{"compound": "Cu3Ta13", "space_group": "Amm2", "system": "same cell size and shape as Cu3Mo13", "method": "HSE", "density of states N(E) averaged over approximately EF ± 0.4 eV [states/eV per atom]": 0.612}
{"compound": "Rb2PaUTe4", "space_group": "P2/m", "method": "r2SCAN+rVV10", "number of electrons in occupied 5f states per U atom": 3.1, "centre of gravity of the occupied U 5f states with respect to the Fermi energy [eV]": -0.87, "number of electrons in occupied 5s states per Te atom": 1.7, "centre of gravity of the occupied Te 5s states with respect to the Fermi energy [eV]": -11.51, "number of electrons in occupied 5p states per Te atom": 4.6, "centre of gravity of the occupied Te 5p states with respect to the Fermi energy [eV]": -3.20}
{"compound": "MoIrCuAl3", "space_group": "P2/m", "method": "HSE", "calculated electronic band gap [eV]": 0.00}
{"compound": "InGa5As4", "space_group": "R3m", "method": "HSE06 + spin-orbit coupling", "electrical conductivity per relaxation time σ/τ of the undoped material at room temperature [×10¹⁸ per Ω m s]": 200, "electrical conductivity per relaxation time σ/τ of the undoped material at 600 K [×10¹⁸ per Ω m s]": 210, "electrical conductivity per relaxation time σ/τ of the undoped material at 900 K [×10¹⁸ per Ω m s]": 210}
{"compound": "GaCr2O6", "space_group": "P4_2/mnm", "method": "r2SCAN+U", "interband contribution to ε2 at 0.5 eV": 17, "interband contribution to ε2 at 0.75 eV": 18, "interband contribution to ε2 at 1 eV": 17, "interband contribution to ε2 at 1.25 eV": 10, "interband contribution to ε2 at 1.5 eV": 7.7, "interband contribution to ε2 at 2 eV": 2.3}
{"compound": "RuO2F2", "space_group": "P4_12_12", "method": "r²SCAN", "mean atomic volume [Å3/atom]": 11.9}
{"compound": "LiPtCd2", "space_group": "Fm-3m", "method": "r²SCAN", "mean atomic volume [Å3/atom]": 17.1}
{"compound": "Bi2O2Se", "space_group": "Immm", "method": "HSE", "calculated minimum direct band gap [eV]": 1.890}
{"compound": "YIr2Ga2", "space_group": "P4/nmm", "method": "r²SCAN", "Re(ε) at 633 nm": -0.32, "imaginary dielectric function ε2(633 nm)": 24}
{"compound": "Pt2AgAu", "space_group": "R-3m", "method": "r²SCAN", "number of electrons in occupied 5d states per Pt atom": 9.1, "centre of gravity of the occupied Pt 5d states with respect to the Fermi energy [eV]": -2.78, "number of electrons in occupied 4d states per Ag atom": 9.8, "centre of gravity of the occupied Ag 4d states with respect to the Fermi energy [eV]": -4.41, "number of electrons in occupied 5d states per Au atom": 9.7, "centre of gravity of the occupied Au 5d states with respect to the Fermi energy [eV]": -4.19}
{"compound": "Mg2V2O7", "space_group": "C2/c", "system": "p-type conduction", "method": "r2SCAN + spin-orbit coupling", "remark": "The holes are so heavy that they may hop rather than move in bands, which the calculation assumes", "thermopower S with 1e+18 carriers/cm³ at room temperature [μV/K]": 734, "thermopower S with 1e+19 carriers/cm³ at room temperature [μV/K]": 536, "thermopower S with 1e+20 carriers/cm³ at room temperature [μV/K]": 340, "thermopower S with 1e+21 carriers/cm³ at room temperature [μV/K]": 160}
{"compound": "ZrTe2Br5", "space_group": "C2/m", "method": "r2SCAN+rVV10", "hull distance [meV per atom]": 3, "cohesive energy per atom [eV per atom]": 3.35, "mass per unit volume [g/cc]": 4.54, "formation energy with SOC [eV per atom]": -1.054}
{"compound": "Li4FeW3O12", "space_group": "P2", "method": "r2SCAN+U shifted to the HSE06 gap", "refractive index along the b axis at 589 nm": 2.24, "n (λ = 589 nm, E at 11° to a)": 2.24, "n(589 nm) at 11° from c": 2.32}
{"compound": "CrV(PO4)2F2", "space_group": "P-1", "method": "r2SCAN+U", "electron density-of-states effective mass [mₑ]": 3.1, "effective conduction band density of states (300 K) [cm⁻³]": 1.4e+20, "gap to the next-higher conduction band in the same spin channel [eV]": 0.02, "absolute energy difference between the majority- and minority-spin conduction band edges [eV]": 0.15, "mh [mₑ]": 2.0, "m*_DOS,h [mₑ]": 2.1}
{"compound": "LaZn3P3", "space_group": "P6_3/mmc", "method": "r²SCAN", "hull distance [meV per atom]": 7, "cohesive energy per atom [eV per atom]": 3.40, "mass per unit volume [g/cc]": 4.96}
{"compound": "Rb8Co3O8", "space_group": "I-4", "method": "r²SCAN", "mass per unit volume [g/cc]": 4.11, "formation energy with respect to competing phases [meV per atom]": 182, "cohesive energy per atom [eV per atom]": 3.48}